At the DFT (r2SCAN) level, LaNi4B [P6/mmm] shows a ΔE_hull of 0.0 meV/atom, a cohesive energy (E_coh) of 5.17 eV atom⁻¹, a N(EF) of 0.40 per eV per atom, a γ_bare of 5.70 mJ/(mol K²) and a calculated density of 8.26 g/cm^3.

At the r²SCAN, harmonic level, NbSi [Cmcm] shows an upper-to-lower edge frequency ratio of the lowest phonon band gap (r2SCAN, 1 if no gap) of 1.37, a zero-point vibrational energy (ZPVE) from the r2SCAN meta-GGA of 49.0 meV/atom and a vib. entropy (298 K, r2SCAN) of 47.6 J/(mol K).